{"formula": "orthorhombic GeS₂", "sg": "Ibam", "case": "P_S defect", "xc": "the study of a defect (r²SCAN+rVV10, against HSE06's band edges)", "defect formation energy at mid-gap under the most favorable growth conditions [eV]": 1.40}
{"formula": "orthorhombic BaYAgTe₂Se", "sg": "Cmcm", "xc": "r²SCAN+rVV10 shifted to the HSE06 gap", "calculated optical absorption onset relative to E_g [eV]": 0.50, "photon energy hν at the 10 per micron onset of direct absorption [eV]": 3.11, "direct absorption coefficient at 589 nm [per μm]": 1.8, "limiting efficiency of a 0.5-micrometre-thick solar cell based on the direct absorption spectrum [%]": 14.9}